First-principles data

When orthorhombic IrTa [Pnma, No. 62] is calculated with DFT (PBE), the ΔE_f is -0.6 eV atom⁻¹.
We ran PET-OMAD-S (machine-learned potential) on trigonal MoSi3C4 [P3m1, No. 156] and found that its ΔE_f is 0.0 eV atom⁻¹.
We ran DFT (PBE) on cubic SnLa [Pm-3m, No. 221] and found that its ΔE_f is -0.6 eV atom⁻¹.
We ran DFT (r2SCAN) on cubic Ni23Mg6 [Fm-3m, No. 225] and found that its ΔE_f is 0.0 eV atom⁻¹.
We ran r2SCAN+rVV10 on orthorhombic FeCuI4 [I222, No. 23] and found that its ΔE_f is -0.3 eV atom⁻¹.
We ran DFT (r2SCAN) on monoclinic In2Ca3O6 [C2, No. 5] and found that its ΔE_f is -2.6 eV atom⁻¹.
When orthorhombic SnPtS [Pmn2_1, No. 31] is calculated with DFT (r2SCAN), the ΔE_f is -0.6 eV atom⁻¹.
When tetragonal Bi2AcO4I [P4/mmm, No. 123] is calculated with r2SCAN+D4, the ΔE_f is -2.1 eV atom⁻¹.
We ran DFT (PBEsol) on ZrMoC [I41md] and found that its ΔE_f is -0.3 eV atom⁻¹.
We ran DFT (r2SCAN) on cubic NiHfGe [F-43m, No. 216] and found that its ΔE_f is -0.8 eV atom⁻¹.
When monoclinic CoMo4O8H2 [C2, No. 5] is calculated with r2SCAN+U, the ΔE_f is -1.6 eV atom⁻¹.
When monoclinic Sn4CaLi4Te7 [P2_1/m, No. 11] is calculated with DFT (r2SCAN), the ΔE_f is -0.8 eV atom⁻¹.